* orthorhombic MnNiCuS4 (Imma): r2SCAN meta-GGA energy above hull 2 meV/atom, cohesive energy 3.98 eV/atom, states at Fermi level 0.31 per eV per atom, unenhanced Sommerfeld coefficient 5.04 mJ/(mol K²), density 4.49 g/cm³